Simulation summary

formula  space group  functional  result
wurtzite boron bismuthide  -  r2SCAN+rVV10  unit cell volume 81.72 Å³; number of formula units Z 2; volume per atom 20.43 Å³
Nb2Sn  Cmmm  HSE06 hybrid DFT  unit cell volume 225.6 Å³; number of formula units Z 4
cubic BaTiO3  Pm-3m  SevenNet-l3i5 (machine-learned potential)  unit cell volume (Z = 1) 65.68 Å³; volume per atom 13.14 Å³
trigonal Hg4 Se3 Te1  P3m1  r2SCAN+D3(BJ)-ATM  cell volume V 245.1 Å³; number of formula units Z 1
orthorhombic iodine(V) fluoride  Cmc21  PET-OMAD-S+D3(BJ) (machine-learned potential)  volume of the unit cell (24 atoms) 402.4 Å³
monoclinic Bi1 Ca1 Cl1 S2  C2/m  AM05  cell volume V 528.4 Å³; number of atoms in the cell 20; volume per atom 26.42 Å³
simple cubic elemental bismuth  Pm-3m  r2SCAN meta-GGA  volume of the conventional unit cell 34.52 Å³; number of atoms in the cell 1; volume per atom 34.52 Å³
YPtP  P-6m2  LAK  unit cell volume (Z = 1) 58.12 Å³
orthorhombic Mo1 Ti3  Imma  r2SCAN meta-GGA  cell volume (Z = 4) 264.3 Å³
hexagonal C2 Cu1 Ta3  P63/mmc  r2SCAN meta-GGA  cell volume 154.8 Å³; number of atoms in the cell 12
hexagonal dithallium selenide  P63/mmc  r2SCAN+rVV10  volume of the unit cell (6 atoms) 191.5 Å³
AuGaSe2  I-42d  r2SCAN meta-GGA  volume of the conventional unit cell (Z = 4) 392.7 Å³
V3Te2Se  Pmmn  r2SCAN+rVV10  cell volume 505.9 Å³; number of formula units Z 4
orthorhombic C4 Hf3 Ta1  Pmmm  DFT (PBEsol)  volume of the conventional unit cell (Z = 1) 94.74 Å³
trigonal C1 W1 Zr1  P3m1  DFT (PBE)  cell volume V 43.51 Å³; number of atoms in the cell 3; volume per atom 14.50 Å³
cubic Al1 Au1 Ti1  F-43m  rSCAN  cell volume (12 atoms) 223.2 Å³; volume per atom 18.60 Å³
cubic Ag1 Li2 Sb1  Fm-3m  PET-MAD-S 1.6 (machine-learned potential)  conventional cell volume 281.4 Å³; number of formula units Z 4
orthorhombic K1 Mg1 Te3 Y1  Cmcm  r2SCAN meta-GGA  volume of the unit cell 841.0 Å³; number of atoms in the cell 24
cubic Ag1 Mg1 Y2  Fm-3m  HSE06 hybrid DFT  volume of the unit cell 415.3 Å³; number of atoms in the cell 16
Ag2Se  R-3m  r2SCAN+rVV10  volume of the conventional unit cell (hexagonal axes) 441.9 Å³; number of formula units Z 6
monoclinic zinc pyroarsenate  C2/c  MACE-MPA-0 (machine-learned potential)  volume of the unit cell (44 atoms) 580.5 Å³
monoclinic Al4 Ga1 In1 N6  Pm  SevenNet-0+D3(BJ) (machine-learned potential)  cell volume V 137.2 Å³; number of formula units Z 1
orthorhombic Hf2 Se6 Sn1  Immm  DFT (PBE)  unit cell volume 442.3 Å³; number of atoms in the cell 18
zincblende gallium monoarsenide  -  PBE+D4  cell volume (Z = 4) 183.5 Å³; volume per atom 22.94 Å³